Calculated properties

orthorhombic Mg8Pt2Ag [No. 44]; r²SCAN; reflectance (λ = 450 nm): 72 %; reflectance (λ = 550 nm): 75 %; reflectance (λ = 633 nm): 71 %; reflectance (λ = 650 nm): 71 %
ZrAu [P4/mmm]; r²SCAN; number of electrons in occupied 4d states per Zr atom: 3.1; normalized first moment of the occupied Zr 4d projected density of states about E_F: -2.15 eV; number of electrons in occupied 5d states per Au atom: 9.5; normalized first moment of the occupied Au 5d projected density of states about E_F: -5.15 eV
Ag3SbBr2F6 [C2/m], F 1s core level, reference: LiF, in space group 225; r²SCAN; XPS chemical shift: 2.83 eV; initial-state CLS: 4.24 eV; final-state contribution to the core-level shift: -1.41 eV
orthorhombic CrAmO3 [No. 62]; r2SCAN+U; saturation magnetic polarisation J_s: 1.22 T
LuCrO4 [I4122]; r2SCAN+U; magnetic moment at the Cr site: 0.81 Bohr magnetons
triclinic Mn2FeWO6 [No. 1], for T = 300 K; r2SCAN+U; median heat-carrier MFP: 29 nm; median v_g (heat carriers): 2.7 km/s; thermal-conductivity-weighted median phonon lifetime: 9.0 ps
rhombohedral Sc3Zn7Al2 [No. 166]; r²SCAN; mean atomic volume: 16.4 Å³/atom
SnO(SO4) [C2/c], (010) surface, ending in 2 O over S, 2 O, O and 2 Sn; r²SCAN; specific surface energy: 1.01 J m-2